Calculated properties

Calculations on orthorhombic S$_{4}$SbSc$_{5}$ (Immm) with r2SCAN meta-GGA yield a shear modulus of 54 GPa and a Young's modulus of 136 GPa. Calculations on orthorhombic Al$_{3}$Er$_{5}$Ge$_{4}$Ni$_{3}$ (Pmmn) with r2SCAN meta-GGA yield a shear modulus of 74.1 GPa, a Young's modulus of 181 GPa, a Poisson ratio of 0.22, a density of 8.53 g/cm³, a hydrostatic bulk modulus of 109 GPa and a universal anisotropy index of 0.22. With r2SCAN meta-GGA, we obtain for Sr2Zr7O16 (R-3) a shear modulus of 92.2 GPa, a Young's modulus of 237 GPa, a Poisson ratio of 0.29, a density of 5.57 g/cm³, a hydrostatic bulk modulus of 187 GPa and a universal anisotropy index of 0.14. With r2SCAN meta-GGA, we obtain for orthorhombic Rh$_{2}$Sr$_{2}$Zn (Immm) a shear modulus of 26.3 GPa, a Young's modulus of 69.8 GPa, a Poisson ratio of 0.33, a density of 6.61 g/cm³, a hydrostatic bulk modulus of 66.2 GPa and a universal anisotropy index of 0.74. With r2SCAN meta-GGA, we obtain for orthorhombic PdSr$_{2}$ (Pnma) a shear modulus of 9.5 GPa, a Young's modulus of 25.6 GPa, a Poisson ratio of 0.36, a density of 4.77 g/cm³, a hydrostatic bulk modulus of 29.6 GPa and a universal anisotropy index of 2.1. With r2SCAN+U, we obtain for monoclinic Ba$_{2}$O$_{9}$V$_{3}$ (P2$_{1}$) a shear modulus of 30.6 GPa, a Young's modulus of 77.3 GPa, a Poisson ratio of 0.26, a density of 4.54 g/cm³, a hydrostatic bulk modulus of 48.4 GPa and a universal anisotropy index of 1.2. With r2SCAN+rVV10, we obtain for monoclinic Br$_{4}$K$_{2}$RbTl (P2/m) a shear modulus of 8.1 GPa, a Young's modulus of 21.1 GPa, a Poisson ratio of 0.31, a density of 3.92 g/cm³, a hydrostatic bulk modulus of 18.2 GPa and a universal anisotropy index of 4.3. Calculations on tetragonal AgCsS (P4/nmm) with r2SCAN meta-GGA yield a shear modulus of 12 GPa and a Young's modulus of 31 GPa. Calculations on Y2Pt4Zn3Ga (P-4m2) with r2SCAN meta-GGA yield a shear modulus of 25.2 GPa, a Young's modulus of 71.2 GPa, a Poisson ratio of 0.41, a density of 11.2 g/cm³, a hydrostatic bulk modulus of 133 GPa and a universal anisotropy index of 1.0. With r2SCAN meta-GGA, we obtain for trigonal BaLa$_{4}$O$_{13}$Si$_{3}$ (P$\bar{3}$) a shear modulus of 53 GPa and a Young's modulus of 140 GPa. With r2SCAN meta-GGA, we obtain for orthorhombic Al$_{5}$Ga (Cmmm) a shear modulus of 30.1 GPa, a Young's modulus of 81.0 GPa, a Poisson ratio of 0.34, a density of 3.53 g/cm³, a hydrostatic bulk modulus of 86.9 GPa and a universal anisotropy index of 0.10. With r2SCAN+rVV10, we obtain for TiV6Mo5 (Cmmm) a shear modulus of 45 GPa and a Young's modulus of 126 GPa. With r2SCAN+rVV10, we obtain for monoclinic C$_{16}$H$_{16}$N$_{6}$O$_{8}$ (C2) a shear modulus of 6.8 GPa, a Young's modulus of 18.1 GPa, a Poisson ratio of 0.33, a density of 1.62 g/cm³, a hydrostatic bulk modulus of 16.0 GPa and a universal anisotropy index of 7.1. Calculations on trigonal OTi$_{3}$ (P$\bar{3}$1c) with r2SCAN+rVV10 yield a shear modulus of 54 GPa and a Young's modulus of 146 GPa. Calculations on monoclinic B$_{2}$Mg$_{3}$MnO$_{8}$ (C2/m) with r2SCAN+U yield a shear modulus of 80.2 GPa, a Young's modulus of 205 GPa, a Poisson ratio of 0.28, a density of 3.52 g/cm³, a hydrostatic bulk modulus of 154 GPa and a universal anisotropy index of 1.1. Calculations on tetragonal CoGa$_{5}$Sc (P4/mmm) with r2SCAN meta-GGA yield a shear modulus of 60.3 GPa, a Young's modulus of 152 GPa, a Poisson ratio of 0.26, a density of 6.81 g/cm³, a hydrostatic bulk modulus of 105 GPa and a universal anisotropy index of 0.15.